At the PBEsol level, InAl4P4As [R3m] shows a conventional cell volume (hexagonal axes) of 655.5 Å³ and a number of atoms in the cell of 30.
According to PBEsol, Lu<sub>6</sub>Al<sub>2</sub>N [Fm-3m, cubic] has a unit-cell volume of 775.3 Å³ and a number of atoms in the cell of 36.